RhBa₂C₂ (space group P-3m1, trigonal); r2SCAN; cell volume: 117.8 Å³; number of formula units Z: 1